First-principles data

At the PBE+D3(BJ) level, trigonal WMo2ReS8 [P3m1, #156] shows a unit cell volume of 206.1 Å³, a number of atoms in the cell of 12 and a volume per atom of 17.18 Å³. At the LDA level, Li<sub>4</sub>AgCl<sub>5</sub> [R-3m] shows a unit cell volume (hexagonal axes, 30 atoms) of 492.7 Å³ and a volume per atom of 16.42 Å³.